Computed values

According to r2SCAN+rVV10, BaS3 (space group #113) has a volume of the unit cell (Z = 2) of 196.6 Å³.